Computed values

When Y3Ni8Ag (R3m) is calculated with r2SCAN, the unscreened plasma frequency is 2.72 eV, the rms band velocity at the Fermi level is 2.51 ×10⁵ m/s, the ρ0 × λ is 18.3 ×10⁻¹⁶ Ω m², the minimum unscreened plasma frequency is 2.62 eV, the maximum plasma frequency is 2.77 eV and the resistivity–mean free path product along the best axis is 17.6 ×10⁻¹⁶ Ω m².